Simulation summary

Task: estimate the DFT-r2SCAN result for Zr5InBi3 (P63/mcm).
Answer: volume of the unit cell (Z = 2) 416.3 Å³

Task: estimate the DFT-PBE result for Bi5Sn (P-62m).
Answer: volume of the unit cell 191.4 Å³, number of atoms in the cell 6 and volume per atom 31.90 Å³

Task: estimate the PET-OMat-S (machine-learned potential) result for neodymium monoxide (Fm-3m).
Answer: volume of the unit cell 128.4 Å³ and number of atoms in the cell 8

Q: What does DFT-r2SCAN give for Hf4GaN2 (Cmcm)?
A: The volume of the unit cell is 418.3 Å³, the number of formula units Z is 4 and the volume per atom is 14.94 Å³.

Q: What does PET-OMat-S (machine-learned potential) give for PbSrSeO6 (P312)?
A: The volume of the unit cell (Z = 1) is 134.1 Å³.

Task: estimate the HISS result for InCo2Ge2 (C2/m).
Answer: volume of the unit cell 145.7 Å³ and number of formula units Z 2

Task: estimate the PET-OMat-S (machine-learned potential) result for CaZnGe (Cmcm).
Answer: volume of the unit cell (12 atoms) 261.3 Å³

Q: What does SCAN+rVV10 give for CrNb3C4 (Pm-3m)?
A: The volume of the unit cell is 86.11 Å³, the number of atoms in the cell is 8 and the volume per atom is 10.76 Å³.

Q: What does DFT-r2SCAN give for platinum silicide (P4/nmm)?
A: The volume of the unit cell is 58.18 Å³ and the number of formula units Z is 2.

Task: estimate the DFT (LDA) result for InGa3As2Bi2 (Pmm2).
Answer: volume of the unit cell (8 atoms) 223.9 Å³

Task: estimate the DFT-PBE result for SnAgNa (P63/mmc).
Answer: volume of the unit cell (6 atoms) 137.7 Å³ and volume per atom 22.95 Å³

Q: What does DFT-r2SCAN give for CrSi2-type niobium digermanide?
A: The volume of the unit cell is 145.5 Å³, the number of atoms in the cell is 9 and the volume per atom is 16.17 Å³.

Q: What does DFT-PBEsol give for tetragonal diiron boride (I4/mcm)?
A: The volume of the unit cell (Z = 4) is 104.8 Å³.

Task: estimate the SevenNet-0 (machine-learned potential) result for Sc2InAlO6 (R3).
Answer: volume of the unit cell (hexagonal axes) 340.6 Å³ and number of formula units Z 3

Q: What does DFT-r2SCAN give for Zn3Rh2Ni (P-3m1)?
A: The volume of the unit cell (Z = 2) is 153.2 Å³.

Q: What does DFT-HSE06 give for periclase (magnesia)?
A: The volume of the unit cell (8 atoms) is 74.04 Å³ and the volume per atom is 9.255 Å³.